DFT results

hexagonal Ti₂IrAl₃ (space group P6₃/mmc) by r²SCAN → E_hull 56 meV per atom, atomisation energy per atom 5.26 eV atom⁻¹, DOS(EF) 0.51 per eV per atom, band-structure Sommerfeld coefficient γ_band 7.26 mJ/(mol K²), volumetric mass density 6.59 g/cc, formation energy with SOC -0.708 eV atom⁻¹
monoclinic TiNbSe₄ (space group C2/m) by r²SCAN+rVV10 → E_hull 28 meV per atom, atomisation energy per atom 4.88 eV atom⁻¹, DOS(EF) 0.42 per eV per atom, band-structure Sommerfeld coefficient γ_band 6.00 mJ/(mol K²), volumetric mass density 5.73 g/cc